ScFe$_4$B$_2$ (Cmmm)
functional: r2SCAN
net moment: 1.2 μB/atom

Ni9PdAl2 (P4/mmm)
functional: r2SCAN
net moment: 0.4 μB/atom

Ga4SbP3 (I-42m)
functional: r2SCAN+rVV10
net moment: 0.0 μB/atom

Li$_3$Ni$_5$O$_{10}$ (P$\bar{1}$)
functional: r2SCAN+U
net moment: 0.0 μB/atom

Fe5Ti3O12 (P1)
functional: r2SCAN+U
net moment: 0.2 μB/atom

Sr$_2$MnTaO$_6$ (Fm$\bar{3}$m)
functional: PBEsol
net moment: 0.2 μB/atom

Y$_2$V$_2$O$_7$ (Fd$\bar{3}$m)
functional: r2SCAN+U
net moment: 0.2 μB/atom

KZnAlS$_3$ (Cc)
functional: r2SCAN
net moment: 0.0 μB/atom

Rh$_3$Ni$_4$, (001) thin film, about 12 Å thick ({100} on the underlying cubic axes)
functional: HISS
net moment: 1.1 μB/atom

LiLaAg$_{15}$Ga$_8$Al$_7$Se$_{32}$ (P2)
functional: HSEsol
net moment: 0.0 μB/atom

Y2MgVO6 (C2/m)
functional: r2SCAN+U
net moment: 0.0 μB/atom

Y$_2$Cr$_4$Al$_3$C$_3$ (C2/c)
functional: r2SCAN
net moment: 0.0 μB/atom

InVTe$_3$ (C2/m)
functional: r2SCAN+rVV10
net moment: 0.0 μB/atom

Pd$_7$In$_5$ (P$\bar{1}$)
functional: r2SCAN
net moment: 0.0 μB/atom

Mo2InGaO8 (Imm2), at 5 GPa
functional: WC
net moment: 0.2 μB/atom

Cu6FeO8 (Fm-3m)
functional: r2SCAN+U
net moment: 0.3 μB/atom

BaRu2Sb2 (P4/nmm)
functional: r2SCAN+rVV10
net moment: 0.0 μB/atom

La$_2$Rh$_4$SnSb$_3$ (P$\bar{4}$m2)
functional: r2SCAN
net moment: 0.1 μB/atom

GaSi$_3$O$_3$N$_3$ (P$\bar{6}$m2)
functional: r2SCAN
net moment: 0.0 μB/atom

Cr$_2$GeC MAX phase
functional: rVV10
remark: in its own antiferromagnetic order
net moment: 0.0 μB/atom

LuMoGe (P$\bar{6}$2m)
functional: r2SCAN
net moment: 0.0 μB/atom

ZrTe4 (P4/mcc)
functional: optB86b-vdW
net moment: 0.0 μB/atom

Cs2MoBr5I (I4mm), on the lattice of Rb2MoBr5I
functional: HSE06
net moment: 0.2 μB/atom

Hf$_5$Sn$_3$O (P6$_3$/mcm)
functional: r2SCAN
net moment: 0.0 μB/atom